Simulation summary

Compound	System	Theory	Spin moment of Ni [μB]
columbite NiNb2O6	using the r2SCAN+U-optimized structure	PBEsol with its own U and V	1.72